compound & symmetry & theory & result \\
\hline
vanadium diantimonide (VSb2) & C2/m & r2SCAN meta-GGA & sizes of spin moments (with spin-orbit coupling, V) 0.69 μB \\
PaHBr2 & R3m & r²SCAN+rVV10 & sizes of spin moments (with spin-orbit coupling, Pa) 1.08 μB; net spin moment (with spin-orbit coupling) 1.94 μB per formula unit \\
CaFeSbO5 & C2/c & r²SCAN+U & sizes of spin moments (with spin-orbit coupling, Fe) 3.77 μB \\
BaReO4 & I4_1/a & r2SCAN meta-GGA & sizes of spin moments (with spin-orbit coupling, Re) 0.30 μB \\
TlGdSe2 & R-3m & r²SCAN+rVV10 & sizes of spin moments (with spin-orbit coupling, Gd) 6.96 μB \\
Co6IrPt & P-6m2 & r2SCAN meta-GGA & sizes of spin moments (with spin-orbit coupling, Co) 2.03 μB; sizes of spin moments (with spin-orbit coupling, Ir) 0.72 μB; sizes of spin moments (with spin-orbit coupling, Pt) 0.42 μB; net spin moment (with spin-orbit coupling) 12.43 μB per formula unit \\
Mn3Sn & Pm-3n & r2SCAN meta-GGA & sizes of spin moments (with spin-orbit coupling, Mn) 3.71 μB; net spin moment (with spin-orbit coupling) 3.83 μB per formula unit \\
K2Ac2IrO7 & R-3c & r2SCAN meta-GGA & sizes of spin moments (with spin-orbit coupling, Ir) 1.09 μB \\
Li4PuO5 & I4/m & r2SCAN meta-GGA & sizes of spin moments (with spin-orbit coupling, Pu) 1.73 μB \\
PbTc2O6 & R-3m & r2SCAN meta-GGA & sizes of spin moments (with spin-orbit coupling, Tc) 0.73 μB \\
CsK2CeI6 & R3 & r²SCAN+U & sizes of spin moments (with spin-orbit coupling, Ce) 1.02 μB; net spin moment (with spin-orbit coupling) 0.99 μB per formula unit \\
Cs2NaUOF5 & I4mm & r²SCAN+U & sizes of spin moments (with spin-orbit coupling, U) 1.44 μB; net spin moment (with spin-orbit coupling) 1.93 μB per formula unit \\
SrFe(TeO3)2 & C2/c & r²SCAN+U & sizes of spin moments (with spin-orbit coupling, Fe) 3.38 μB \\
Cs2RuI2F4 & C2/m & r²SCAN+rVV10 & sizes of spin moments (with spin-orbit coupling, Ru) 1.18 μB; net spin moment (with spin-orbit coupling) 1.98 μB per formula unit \\
Hf2Co3Pt3 & Pmmm & r2SCAN meta-GGA & sizes of spin moments (with spin-orbit coupling, Hf) 0.20 μB; net spin moment (with spin-orbit coupling) 2.79 μB per formula unit \\